DFT results

Zr2TiS4Se2 in P3m1, trigonal, uniaxial strain ∥ [11-20]: +3%, transverse dimensions constant
functional: HSE06+D3
computed direct band gap: 0.734 eV
energy relative to the unstrained structure: 7.572 meV atom⁻¹
uniaxial stress σ (positive in tension): 3.570 GPa

Mg4Pb4Te3SSe4 in P1, triclinic
functional: GLLB-SC
computed direct band gap: 1.469 eV